According to r2SCAN meta-GGA, the Zr-C pair (Zr_{Si}–C_{Si}) in α-quartz SiO2 (remark: C_Si–Zr_Si(-2) has rearranged away from the named sites; the host may rearrange around C_Si–Zr_Si(-2); some electrons of C_Si(-2) may be the host's own; the host may rearrange around C_Si(-2)) has a complex binding energy (> 0 is attractive) for C_{Si}²⁻ + Zr_{Si}⁰ → (C_{Si}–Zr_{Si})²⁻ of 2.79 eV.

At the r2SCAN meta-GGA level, KZn4Sb3O12 (R3, rhombohedral) shows a mean Bader basin volume V_Bader of K of 18.1 Å³, a mean Bader basin volume V_Bader of Zn of 10.2 Å³, a mean Bader basin volume V_Bader of Sb of 9.1 Å³ and a mean Bader basin volume V_Bader of O of 13.7 Å³.

According to r2SCAN+rVV10, interstitial H in CdZn3Te4 (P-43m) has a H binding energy (one added atom) of -1.90 eV, an excess volume of the cell with one added H atom over the pristine cell of 14.8 Å³ and a change in total magnetic moment of the cell on adding one H atom of 1 μ_B.

According to r2SCAN meta-GGA, DyCuCd (P-62m, hexagonal) has an interband ε_2 at 3 eV of 8.6 and an interband ε_2 at 5 eV of 6.4.

At the optB88-vdW level, MgCdZn2S4 (R3m, rhombohedral) (remark: doubtful: it includes the strain energy of another functional's geometry) shows an E_form of -1.05 eV atom⁻¹.

At the r2SCAN meta-GGA level, a neutral vacancy on the O sublattice in WMoO6 (Amm2, orthorhombic) (site 4e at 0.5 0.24 0.34, O-rich) shows a defect formation enthalpy ΔH_f of 2.70 eV.

According to PBEsol+DMFT, CaRuC (P4/nmm) has a largest paramagnetic-state d-shell local moment at long times of 0.036 μ_B, a maximum equal-time d-shell moment of 1.485 μ_B and a quasiparticle mass enhancement of 1.048.

According to r2SCAN+rVV10, K4SnSe4 (Pnma, orthorhombic) (remark: without LO-TO splitting) has a top zone-centre optical mode of 258 cm-1.

At the SevenNet-0 (machine-learned potential) level, Mg3ZnS3Te (Pmm2, orthorhombic) shows an atomic volume of 24.7 Å3/atom.

According to r2SCAN meta-GGA, ScHf2Fe4Si4 (C2/m, monoclinic) has a Si 3p electron count per atom (filled states) of 3.1 and a silicon 3p band centre (filled states only, Fermi level at zero) of -3.63 eV.

According to r2SCAN meta-GGA, Sc2Zn5In (Cmcm) has a closest Zn–Zn contact distance of 2.46 Å, a shortest Zn–In bond length of 2.57 Å and a shortest Sc–Zn bond length of 2.89 Å.

At the MPB, on r2SCAN with the gap of HSE06 level, BeB2C2 (Pmmn, orthorhombic) shows a minimum waveguide pitch (two guides, λ = 1550 nm) of 1290 nm.